With r2SCAN meta-GGA, we obtain for KCa2Ta3O10 (P21/m) (no spin) a density ρ of 6.13 g cm⁻³ and an atomization energy per atom of 6.76 eV atom⁻¹. With PBEsol+DMFT, we obtain for Ti<sub>4</sub>CN<sub>3</sub> (Cmmm) a largest persistent d-electron local moment in the paramagnet of 0.069 Bohr magnetons and an instantaneous d-shell moment (maximum over sites) of 1.447 Bohr magnetons.